Formula; Symmetry; Functional; Result
LiPdTe; F4̄3m, #216; r2SCAN+rVV10; "cell volume V 234.5 Å³; number of formula units Z 4"
FeMgO₈P₂Sr; P1̄, #2; r2SCAN+U; unit cell volume (26 atoms) 309.1 Å³
Na6Sr18MgRu5O36; P-3; r2SCAN meta-GGA; conventional cell volume (Z = 1) 926.6 Å³
Au₂BaP; I4̄m2, #119; r2SCAN+rVV10; conventional cell volume (8 atoms) 194.0 Å³